Simulation summary

- LaPt2Al4Si [#129]: r2SCAN cell volume V 296.8 Å³, number of formula units Z 2, volume per atom 18.55 Å³
- Ba6Sr5Mg [C2/m]: PBEsol (remark: doubtful: it relaxed to a cell whose proportions differ from the given one's by over 8%) cell volume V 1260 Å³, number of atoms in the cell 24, volume per atom 52.49 Å³